## In$_3$Pt$_2$PdSc$_3$ (space group #189), (11$\bar{2}$1) facet, outermost layer half a layer of Pd, subsurface In
r2SCAN results
electron work function: 4.1 eV

## ZnCo$_2$Si (space group #225)
r2SCAN results
maximum atomic magnetic moment μ$_{max}$: 0.63 μ_B
μ_0M_s: 0.00 T
absolute value of the spin polarization at E$_F$: 0.00 %
E(lowest non-FM order) − E(FM): -30 meV per magnetic atom